Formula  Space group  Method  Remark  Result
Co2Ta4Se13  C2/m  r2SCAN+rVV10  -  unit-cell volume (Z = 2) 831.8 Å³
Au1 Cl4 Cs5  C2/m  PET-OMAD-S+D3(BJ) (machine-learned potential)  -  conventional cell volume (Z = 2) 783.3 Å³; volume per atom 39.16 Å³
LuSc2N  R-3m  DFT (r2SCAN)  -  volume of the conventional unit cell (hexagonal axes) 228.3 Å³; number of formula units Z 3
Cs3 Cu8 Se6  C2/m  DFT-PBE  -  volume of the unit cell (34 atoms) 787.8 Å³
RbBiGeS4  P21/c  rev-vdW-DF2  -  unit-cell volume 758.5 Å³; number of atoms in the cell 28
Pb7 Pt3  Im$\bar{3}$m  DFT (r2SCAN)  -  conventional cell volume (40 atoms) 1018 Å³
ScIrH3  Cmcm  DFT (r2SCAN)  -  volume of the unit cell 176.8 Å³; number of formula units Z 4
Ga1 Sn1 Y1  P6/mmm  SevenNet-0 (machine-learned potential)  doubtful: it relaxed to a cell whose proportions differ from the given one's by over 8%  volume of the conventional unit cell (Z = 2) 141.7 Å³; volume per atom 23.61 Å³
Al1 B1 N2  Pmc2$_1$  DFT-PBEsol  -  volume of the unit cell (Z = 2) 64.36 Å³; volume per atom 8.045 Å³
Ga1 Li1 Si1  P6$_3$/mmc  mBEEF  -  volume of the unit cell 110.8 Å³; number of formula units Z 2
Sn7S5Se2  R-3m  hybrid DFT (HSE06)  -  unit cell volume (hexagonal axes, 42 atoms) 1059 Å³
rutile TiO2  P42/mnm  DFT-PBE  -  conventional cell volume (Z = 2) 63.98 Å³; volume per atom 10.66 Å³